Simulation summary

Q: What does r2SCAN+rVV10 give for C16H18ClNO2S [P-1]?
A: The theoretical E_gap is 3.73 eV.

Q: What does HSE06 give for SrCaNb2O6 [P4/mmm] (2 + 2 superlattice) (remark: doubtful: it includes the strain energy of another functional's geometry)?
A: The formation energy per atom is -2.82 eV/atom.